Calculated properties

BaCu2SiSeS3 [P1], at 300 K by r²SCAN -> lattice thermal conductivity 0.73 W m⁻¹ K⁻¹, isotopically pure κ$_{ph}$ 0.74 W m⁻¹ K⁻¹, phonon thermal conductivity for a grain size of 100 nm 0.64 W m⁻¹ K⁻¹, phonon thermal diffusivity 0.45 mm²/s, volumetric heat capacity at constant volume 1.63 MJ/(m³ K), heat-capacity-weighted anharmonic phonon linewidth as a percentage of frequency 5.2
Nd$_{3}$AgSiS$_{7}$ [P6$_{3}$], at a temperature of 300 K by r²SCAN -> lattice thermal conductivity (κ$_{l}$) along [100] 1.6 W m⁻¹ K⁻¹, κ$_{ph}$ ∥ b 1.6 W m⁻¹ K⁻¹, lattice thermal conductivity along the c axis 3.4 W m⁻¹ K⁻¹
SrAlB3O7 [Cmme], at 600 K by r²SCAN -> lattice thermal conductivity 6.3 W m⁻¹ K⁻¹, isotopically pure κ$_{ph}$ 6.3 W m⁻¹ K⁻¹, phonon thermal conductivity for a grain size of 100 nm 5.1 W m⁻¹ K⁻¹, phonon thermal diffusivity 1.6 mm²/s, volumetric heat capacity at constant volume 3.89 MJ/(m³ K), heat-capacity-weighted anharmonic phonon linewidth as a percentage of frequency 2.6
ordered Ba$_{0.5}$Sr$_{0.5}$AgP [P-3m1], at a temperature of 600 K by r²SCAN+rVV10 -> lattice thermal conductivity (κ$_{l}$) along [100] 2.0 W m⁻¹ K⁻¹, κ$_{ph}$ ∥ b 2.0 W m⁻¹ K⁻¹, lattice thermal conductivity along the c axis 1.4 W m⁻¹ K⁻¹
CsHo2Ag3Te5 [Cmcm], at 300 K by r²SCAN+rVV10 -> lattice thermal conductivity (κ$_{l}$) along [100] 0.94 W m⁻¹ K⁻¹, κ$_{ph}$ ∥ b 0.56 W m⁻¹ K⁻¹, lattice thermal conductivity along the c axis 0.69 W m⁻¹ K⁻¹
GdV(PO$_{4}$)$_{2}$ [C2], at a temperature of 300 K by r²SCAN+U -> lattice thermal conductivity (κ$_{l}$) along [100] 2.6 W m⁻¹ K⁻¹, κ$_{ph}$ ∥ b 3.9 W m⁻¹ K⁻¹, lattice thermal conductivity along the c axis 3.3 W m⁻¹ K⁻¹
TbAsSe [Pnma], at 600 K by r²SCAN (remark: metallic, and in good metals electrons carry most of the heat; the lattice part leaves out scattering by electrons, so may be too high) -> lattice thermal conductivity 2.8 W m⁻¹ K⁻¹, isotopically pure κ$_{ph}$ 2.8 W m⁻¹ K⁻¹, phonon thermal conductivity for a grain size of 100 nm 2.4 W m⁻¹ K⁻¹, phonon thermal diffusivity 1.5 mm²/s, volumetric heat capacity at constant volume 1.82 MJ/(m³ K), heat-capacity-weighted anharmonic phonon linewidth as a percentage of frequency 1.7
MoAl$_{5}$ [P6$_{3}$22], at a temperature of 600 K by r²SCAN (remark: metallic, and in good metals electrons carry most of the heat; by r2SCAN, their part is 62 W/(m K) at 300 K; the lattice part leaves out scattering by electrons, so may be too high) -> lattice thermal conductivity (κ$_{l}$) along [100] 5.3 W m⁻¹ K⁻¹, κ$_{ph}$ ∥ b 5.3 W m⁻¹ K⁻¹, lattice thermal conductivity along the c axis 7.2 W m⁻¹ K⁻¹